Computed values

CsAuI2Cl (I4/mmm) by DFT (r2SCAN) → magnetic moment per formula unit 0.00 μB
ScVGe (I4/mmm) by DFT (r2SCAN) → magnetic moment per formula unit 0.00 μB
Sc2MgCo2 (P4/mbm) by DFT-PBE → net moment 0.00 μB/formula unit
dicobalt boride (P6_222) by DFT (r2SCAN) → magnetic moment per formula unit 2.71 μB